| Formula | Symmetry | Theory | Result |
|---|---|---|---|
| YFe11Si | C2/m, #12 | r2SCAN | log moment slope with log volume 0.75; hydrostatic bulk modulus 130 GPa |
| Ba4FeRuO8 | Cmmm, #65 | r²SCAN+U | log moment slope with log volume 0.11; hydrostatic bulk modulus 108 GPa |
| tetragonal perovskite SrRuO3 | I4/mcm, #140 | r2SCAN | log moment slope with log volume 0.14 |
| Nb2V2CoNi | Amm2, #38 | r2SCAN | log moment slope with log volume 6.90; hydrostatic bulk modulus 194 GPa |